Calculated properties

- 4H-SiC crystal grown in hydrogen (10^−1 bar, 1400 °C, anion share 1) with Al incorporated at 10^17.65 cm⁻³ and then heat-treated at 1400 °C: VASP (PBEsol with hybrid band edges) (remark: hydrogen from H2 or its compound with the anion, whichever gives it the lower chemical potential) log10 p (cm^-3) 15.66, log10 of the number of compensating elementary charges per cm³ 12.31, supersaturation (μ − μ_sat) -0.854 eV